First-principles data

Ba24CuMo7O48 in P1 was studied in DFT-r2SCAN, where its volume equals 16.1 Å³/atom. amorphous Ge6Se56Te38 was studied in r2SCAN+rVV10, where its density equals 4.885 g/cm³, its Young's modulus equals 14.823 GPa, its mean coordination equals 2.220 and its mean bond length equals 2.548 Å. Within DFT-r2SCAN, the lutetium iridium germanide Lu₄Ir₇Ge₆ in Im3̄m, No. 229 is found to have an interband ε2 (3 eV) of 19 and an interband ε2 (5 eV) of 11. CdKSnTe₄Tl in I222, No. 23 was studied in PBEsol+D3, where its volume equals 31.3 Å³/atom. Within r2SCAN+rVV10, amorphous 43.2Al₂O₃·40HfO₂·16.8La₂O₃ (remark: a learned potential made the glass; this method failed its lab check; its conductivities tend to be low) is found to have a Allen-Feldman thermal conductivity (100 K) of 0.373 W/(m K), a Allen-Feldman thermal conductivity (150 K) of 0.547 W/(m K), a Allen-Feldman thermal conductivity (200 K) of 0.682 W/(m K), a Allen-Feldman thermal conductivity (250 K) of 0.781 W/(m K), a Allen-Feldman thermal conductivity (400 K) of 0.948 W/(m K) and a Allen-Feldman thermal conductivity (500 K) of 1.00 W/(m K). Within r2SCAN+rVV10, ordered Ta₁.₅Nb₀.₅WCu in Pmm2, No. 25 is found to have an energy of formation of 0.05 eV/atom. the praseodymium copper silicide PrCu₂Si₂ in I4/mmm, No. 139 was studied in DFT-r2SCAN, where its field gradient Vzz (Cu) equals -1.46 ×10²¹ V/m², its field gradient's asymmetry (Cu) equals 0.00, its quadrupole coupling size (Cu) equals 7.75 MHz, its highest NQR line (Cu) equals 3.87 MHz, its field gradient Vzz (Si) equals 1.75 ×10²¹ V/m² and its field gradient's asymmetry (Si) equals 0.00. Nb₂O₂₃Rb₄Si₈ in P1̄, No. 2 was studied in DFT-r2SCAN, where its shear modulus equals 36.9 GPa, its Young's modulus equals 87.5 GPa, its Poisson ratio equals 0.19, its density equals 3.40 g/cm³, its hydrostatic bulk modulus equals 42.5 GPa and its universal anisotropy index equals 1.3. Within r2SCAN+rVV10, C18H8F6N2 in P21/c is found to have a mean Bader basin volume (C) of 9.4 Å³, a mean Bader basin volume (H) of 6.0 Å³, a mean Bader basin volume (N) of 22.3 Å³ and a mean Bader basin volume (F) of 15.3 Å³. the thallium silver manganese oxide Tl₂Ag₂MnO₆ in C2/m, No. 12 was studied in DFT-r2SCAN, where its distance to the next valence band of its spin equals 0.08 eV. Within DFT-r2SCAN, the Zr-Nb-Ru compound ZrNb₂Ru₃ in P4/mmm, No. 123 is found to have a states at the Fermi level per eV per atom of its element (Zr 4d) of 0.51, a states at the Fermi level per eV per atom of its element (Nb 4d) of 1.15 and a states at the Fermi level per eV per atom of its element (Ru 4d) of 0.76. Within CAM-B3LYP, the lithium selenide LiSe in P6₃/mmc, No. 194 is found to have a calculated smallest direct gap of 3.962 eV. ordered IrSn₀.₅Ge₀.₅ in P6̄m2, No. 187 (periodic 1/1 multilayer) was studied in PET-OMat-S (machine-learned potential), where its elastic Debye temperature equals 260.9 K. a BaSi₆/Si(001) Schottky junction, with Hf segregated at the interface was studied in r2SCAN with HSE06 band edges (remark: this method failed its lab check), where its electron barrier equals 0.13 eV and its hole barrier equals 0.98 eV. Within PET-MAD-S 1.6 (machine-learned potential), the (001) surface of Ru2GeSi in P21 (9.5 Å film) is found to have a surface energy of 2.34 J/m2. Within r2SCAN+rVV10, a WN(0001) [P6̄m2]/Ca₂SnO₄(010) [Pbam] stack (remark: this method failed a lab check: work of separation) is found to have a work of separation of 3.60 J/m².